Simulation summary

Crystal & Symmetry & System & Theory & Lattice thermal conductivity in its best direction at 300 K by the Boltzmann equation in r2SCAN [W/(m K)] & Mean lattice thermal conductivity with one isotope of each element at 300 K by the Boltzmann equation in r2SCAN [W/(m K)] & Share of the heat-carrying phonons' scattering that is by four-phonon collisions at 300 K by the Boltzmann equation in r2SCAN [%] & Free path beyond which half of the heat is carried at 300 K by the Boltzmann equation in r2SCAN [nm] & Lattice thermal conductivity along a at 300 K by the Boltzmann equation in r2SCAN [W/(m K)] & Lattice thermal conductivity along b at 300 K by the Boltzmann equation in r2SCAN [W/(m K)] \\
\hline
GaGe2As & R3m & temperature: 300 & r2SCAN+rVV10 & 41.18 & 42.11 & 10.1 & 199.4 & 41.18 & 41.18 \\